Computed values

| Crystal | Symmetry | Functional | Remark | Result |
|---|---|---|---|---|
| C₄H₇N₃Te₂ | P2₁/c | r²SCAN+D3(BJ) | doubtful: the cells may differ in a second way, such as a distortion that only some of them made, so their differences needn't come from the stated change | calculated min. direct gap 0.817 eV |
| RbMnBr3 | P63cm | r²SCAN+U+rVV10 | - | n(Rb 4p) per atom summed over filled states 6.0; centroid of the occupied Rb 4p PDOS (E_VBM = 0) -9.84 eV; n(Mn 3d) per atom summed over filled states 5.2; centroid of the occupied Mn 3d PDOS (E_VBM = 0) -3.16 eV; n(Br 4p) per atom summed over filled states 5.6; centroid of the occupied Br 4p PDOS (E_VBM = 0) -1.90 eV |